{"formula": "ZnRh2O4", "sg": "Fd-3m", "case": "Al on Zn's site, in the growth that favours it most", "xc": "r²SCAN with HSE06 band edges", "remark": "further charges may be stable", "formation energy with Fermi level at valence band top (charge 0) [eV]": 2.41}
{"formula": "Y4Se3O4", "sg": "Amm2", "xc": "PBEsol", "lowest optical phonon at the zone centre (negative if imaginary) [cm⁻¹]": 40.17}
{"formula": "Ca5Mg2In", "sg": "Pbam", "xc": "r2SCAN", "nearest neighbours (Ca–In) [Å]": 3.22, "nearest neighbours (Ca–Mg) [Å]": 3.45}
{"formula": "Ba2Ta15O32", "sg": "R-3", "xc": "r2SCAN", "vibrational free energy (50 K) [meV/atom]": 65, "vibrational free energy (100 K) [meV/atom]": 63, "vibrational free energy (200 K) [meV/atom]": 53, "vibrational free energy (298 K) [meV/atom]": 35, "vibrational free energy (600 K) [meV/atom]": -55, "vibrational free energy (1000 K) [meV/atom]": -230}